First-principles data

[DFT (r2SCAN)] monoclinic BaMg9Au3 [C2/m]: real relative permittivity (n² − k²) at 633 nm = -16, dielectric loss factor ε″ at 633 nm wavelength = 16
[DFT (r2SCAN)] ErAgSi [P-62m]: real relative permittivity (n² − k²) at 633 nm = 8.0, dielectric loss factor ε″ at 633 nm wavelength = 18
[DFT (r2SCAN)] NiCu [P4/nmm]: real relative permittivity (n² − k²) at 633 nm = -14, dielectric loss factor ε″ at 633 nm wavelength = 18
[DFT (r2SCAN)] monoclinic TlCuScS3 [P2_1/m]: real relative permittivity (n² − k²) at 633 nm = 6.8, dielectric loss factor ε″ at 633 nm wavelength = 1.8
[r²SCAN+rVV10] trigonal Sb2Se [P-3m1]: real relative permittivity (n² − k²) at 633 nm = 14, dielectric loss factor ε″ at 633 nm wavelength = 38
[DFT (r2SCAN)] tetragonal SrMgCuSi2 [I-4m2]: real relative permittivity (n² − k²) at 633 nm = 4.5, dielectric loss factor ε″ at 633 nm wavelength = 15
[DFT (r2SCAN)] monoclinic Rb2Cu2ScS4 [C2/m]: real relative permittivity (n² − k²) at 633 nm = 5.4, dielectric loss factor ε″ at 633 nm wavelength = 1.4
[DFT (r2SCAN)] tetragonal SrNi2Al9 [I4_1/amd]: real relative permittivity (n² − k²) at 633 nm = -9.8, dielectric loss factor ε″ at 633 nm wavelength = 28
[DFT (r2SCAN)] orthorhombic La2GeSi3 [Imm2]: real relative permittivity (n² − k²) at 633 nm = -4.0, dielectric loss factor ε″ at 633 nm wavelength = 17
[r²SCAN+rVV10] Zr3Se2 [I4/mmm]: real relative permittivity (n² − k²) at 633 nm = 5.5, dielectric loss factor ε″ at 633 nm wavelength = 10
[r²SCAN+U] quadruple perovskite NaMn7O12 [Im-3]: real relative permittivity (n² − k²) at 633 nm = 4.3, dielectric loss factor ε″ at 633 nm wavelength = 3.8
[DFT (r2SCAN)] tetragonal Ta2Co2Pd [P4/mbm]: real relative permittivity (n² − k²) at 633 nm = 8.4, dielectric loss factor ε″ at 633 nm wavelength = 25
[DFT (r2SCAN)] orthorhombic Y3Ni4P4 [Immm]: real relative permittivity (n² − k²) at 633 nm = 2.5, dielectric loss factor ε″ at 633 nm wavelength = 14
[DFT (r2SCAN)] orthorhombic BaCu2Ga5 [Immm]: real relative permittivity (n² − k²) at 633 nm = -9.3, dielectric loss factor ε″ at 633 nm wavelength = 30
[DFT (r2SCAN)] hexagonal MoB2 [P6_3/mmc]: real relative permittivity (n² − k²) at 633 nm = -3.6, dielectric loss factor ε″ at 633 nm wavelength = 15
[DFT (r2SCAN)] orthorhombic NbPt2Cu [Pmmn]: real relative permittivity (n² − k²) at 633 nm = 10, dielectric loss factor ε″ at 633 nm wavelength = 28